First-principles data

| formula | space group | case | theory | remark | result |
|---|---|---|---|---|---|
| monoclinic C$_{14}$H$_{12}$CuN$_4$O$_4$ | P2$_1$/c | - | r2SCAN+rVV10 | - | copper electric field gradient (V$_{zz}$) -4.56 ×10²¹ V/m²; Cu-site field-gradient asymmetry parameter 0.63; magnitude of C$_Q$(Cu) 24.2 MHz; highest NQR transition frequency for Cu 12.9 MHz |
| hexagonal Tl$_3$OI | P6$_3$/mmc | - | r2SCAN+rVV10 | - | I 5p orbital occupancy per atom 5.2; occupied I 5p band centre relative to the VBM -2.19 eV |
| Sn(100)/HfC(110) interface | - | - | r2SCAN+rVV10 | - | interfacial separation 2.27 angstrom |
| orthorhombic Nb$_2$Cr$_2$C$_3$ | Cmcm | (001) facet | r2SCAN meta-GGA | - | work function 3.8 eV |
| La5CoPb3 | P63/mcm | - | r2SCAN meta-GGA | - | Pb 6s orbital occupancy per atom 1.5; band center ε_6s − E$_F$ of occupied Pb states -8.28 eV; Pb 6p orbital occupancy per atom 2.9; band center ε_6p − E$_F$ of occupied Pb states -1.46 eV |
| orthorhombic Sc$_3$Cu$_4$Ge$_4$ | Immm | - | r2SCAN meta-GGA | - | energy above the convex hull of competing phases -35 meV atom⁻¹; DOS at the Fermi level 0.20 per eV per atom |
| cubic Rb$_2$Te(110)/cubic RbBr(110) heterojunction | - | - | r2SCAN+rVV10 with HSE06 band edges | - | valence band offset E$_v$(Rb$_2$Te) − E$_v$(RbBr) 2.33 eV; conduction band offset E$_c$(Rb$_2$Te) − E$_c$(RbBr) -0.51 eV |
| monoclinic SrPtAuSb$_2$ | P2$_1$/m | - | r2SCAN meta-GGA | - | hyperbolic bandwidth 0.00 eV; mean interband ε″ (800–2500 nm) 32 |
| CsCl-type PdAl | - | (001)-plane biaxial strain: +1.6%, cell clamped out of plane | r2SCAN meta-GGA | - | DOS within ~0.2 eV of E$_F$ 0.305 states/eV per atom; avg. Fermi velocity v$_F$ 10.95 10⁵ m/s; ΔE vs. the undeformed cell 7.509 meV atom⁻¹; mean in-plane normal stress in the tension-positive convention 5.168 GPa |
| AuAsTe | Pca21 | - | r2SCAN+rVV10 and r2SCAN | - | elastic stiffness C44 39.3 GPa; elastic stiffness C55 11.9 GPa; elastic stiffness C66 6.1 GPa |
| triclinic yttrium copper tungsten oxide (YCuW₂O₈) | #2 | Zr at the Y position | r2SCAN with HSE06 band edges | further charges may be stable | number of unpaired electrons in the +1 charge state 0.00; number of unpaired electrons in the 0 charge state 1 |
| Pd2GaAl2 | P-3m1 | - | r2SCAN meta-GGA | - | hyperbolic bandwidth 0.00 eV; mean interband ε″ (800–2500 nm) 13 |
| monoclinic La$_2$AlCrS$_6$ | P2$_1$/c | - | r2SCAN meta-GGA | - | elastic stiffness C46 -3.5 GPa |
| tetragonal B$_2$CS | I$\bar{4}$2d | (110) facet, 8.8 Å thick | HSEsol | - | CBM depth below vacuum 4.0 eV |
| 2H-MoS$_2$ | - | Co on the Mo site (Co$_\text{Mo}$), in the growth limit that most favours this defect | r2SCAN+rVV10 with HSE06 band edges | - | formation energy with the Fermi level at midgap 2.67 eV |
| AgBi2VO6 | R3 | - | r2SCAN meta-GGA | - | optical dielectric constant 7.12; ionic permittivity 26.3; refractive index n 2.67; double refraction 0.373; R (below E$_g$) 0.207; clamped-ion polarisability 22.4 Å³ per formula unit |
| Cu2MgTe3 | P21/m | - | r2SCAN+rVV10 | - | formation enthalpy -0.3 eV atom⁻¹ |
| trigonal KNpF$_6$ | P$\bar{3}$1c | - | r2SCAN meta-GGA | - | average volume per atom 20 Å3/atom |
| Ir(111)/MgCO$_3$(10$\bar{1}$4) interface | - | - | r2SCAN+rVV10 | this method failed a lab check: a work of adhesion's change between two substrates | work of separation W$_{sep}$ 0.57 J/m2; metal–substrate work of adhesion W$_a$ (not exceeding 2σ_metal) 0.57 J/m2; equilibrium wetting angle θ$_{eq}$ 144 degrees |
| orthorhombic Ti$_3$Ni$_4$Ge$_4$ | Immm | - | vdW-DF3-opt1 | - | average volume per atom 14 Å3/atom |
| orthorhombic BaCaPd$_2$O$_5$ | P2$_1$2$_1$2 | - | r2SCAN meta-GGA | - | calculated band-gap energy 0.5 eV |
| Ba2Ga3Sn | Pmm2 | - | DFT (PBEsol) | - | minimum optical phonon frequency ω$_{min}$ at the Γ point (imaginary modes negative) 33.00 cm-1 |
| monoclinic Ag$_8$In$_2$Al | C2/m | - | r2SCAN meta-GGA | - | σ$_{abs}$/V for a small spherical nanoparticle in water at λ = 400–700 nm 19 μm²/μm³; σ$_{abs}$/V for a small spherical nanoparticle in water at λ = 700–1350 nm 3.3 μm²/μm³ |
| orthorhombic MgAg$_7$Zn$_2$Sb$_2$ | Cmmm | - | r2SCAN meta-GGA | - | ε″ (interband, 3 eV) 11; ε″ (interband, 5 eV) 4.1 |